DFT results

* Ag3MgBa2As4 in #115: r2SCAN mean Bader atomic volume of barium 26.6 Å3, mean Bader atomic volume of magnesium 7.2 Å3, mean Bader atomic volume of silver 21.1 Å3, mean Bader atomic volume of arsenic 28.4 Å3
* cobalt ludwigite (Co3O5B): r²SCAN+U mean Bader atomic volume of cobalt 8.4 Å3, mean Bader atomic volume of boron 1.5 Å3, mean Bader atomic volume of oxygen 11.2 Å3
* HgNa2I4 in #227: r²SCAN+rVV10 mean Bader atomic volume of sodium 9.9 Å3, mean Bader atomic volume of mercury 28.1 Å3, mean Bader atomic volume of iodine 52.7 Å3
* NiCr2V3P6O24 in #1: r²SCAN+U mean Bader atomic volume of nickel 8.7 Å3, mean Bader atomic volume of chromium 8.8 Å3, mean Bader atomic volume of vanadium 7.5 Å3, mean Bader atomic volume of phosphorus 2.8 Å3, mean Bader atomic volume of oxygen 14.6 Å3
* TlDy in #221: r2SCAN mean Bader atomic volume of dysprosium 19.8 Å3, mean Bader atomic volume of thallium 33.5 Å3
* Fe2SrP2 in #139: r2SCAN mean Bader atomic volume of strontium 18.5 Å3, mean Bader atomic volume of iron 11.9 Å3, mean Bader atomic volume of phosphorus 23.1 Å3
* PaPbNa2Cl8 in #10: r²SCAN+rVV10 mean Bader atomic volume of sodium 9.4 Å3, mean Bader atomic volume of lead 24.7 Å3, mean Bader atomic volume of protactinium 19.7 Å3, mean Bader atomic volume of chlorine 34.8 Å3
* In3Ir2Sr4 in #12: r2SCAN mean Bader atomic volume of strontium 23.8 Å3, mean Bader atomic volume of iridium 32.6 Å3, mean Bader atomic volume of indium 35.6 Å3